r2SCAN shifted to the HSE06 gap gives Rb2Ag(BF4)F2 (space group P1) an optical absorption edge at 1 μm⁻¹ (direct transitions only) of 5.68 eV, a calculated blueshift of the absorption onset from the bandgap of 0.66 eV, an optical absorption edge at 10 μm⁻¹ (direct transitions only) of 7.65 eV, a direct optical absorption coefficient α at λ = 589 nm of 0.00 per μm and a limiting efficiency of a 0.5-micrometre-thick solar cell based on the direct absorption spectrum of 0.0 %.
r2SCAN+rVV10 shifted to the HSE06 gap gives C9H12Cl2NO4P (space group P-1) an optical absorption edge at 1 μm⁻¹ (direct transitions only) of 3.45 eV, a calculated blueshift of the absorption onset from the bandgap of 0.01 eV, an optical absorption edge at 10 μm⁻¹ (direct transitions only) of 3.50 eV, a direct optical absorption coefficient α at λ = 589 nm of 0.00 per μm and a limiting efficiency of a 0.5-micrometre-thick solar cell based on the direct absorption spectrum of 1.5 %.